1. Ca2HfZrO6 (P21/c), vacant oxygen site, site 4e at 0.35 0.04 0.25: r2SCAN with HSE06 band edges (remark: further charges may be stable) (2+/+) defect level above the top of the valence band 3.57 eV, (2+/+) defect level below the bottom of the conduction band 2.28 eV, (+/0) defect level above the top of the valence band 4.52 eV, (+/0) defect level below the bottom of the conduction band 1.33 eV
2. Ruddlesden-Popper SrLa2Al2O7 (I4/mmm), La on Sr's site: DFT-HSE06 (remark: further charges may be stable) (+/0) defect level above the top of the valence band 4.35 eV, (+/0) defect level below the bottom of the conduction band 0.02 eV